Within r2SCAN, ordered Hf0.5Zr0.5O2 (space group Cmmm) (at a temperature of 300 K) is found to have an a-axis lattice thermal conductivity of 15 W/mK, a b-axis lattice thermal conductivity of 17 W/mK and a lattice thermal conductivity along the c axis of 28 W/mK.